DFT results

When SrRuNiSi2 (I-4m2) is calculated with DFT-r2SCAN, the (ρλ)_c is 16.62 10⁻¹⁶ Ω m².
We ran DFT-PBEsol on LaCuAlSi<sub>2</sub> (No. 107) (on the lattice of LaPtAlSi2) and found that its (ρλ)_c is 44.23 10⁻¹⁶ Ω m².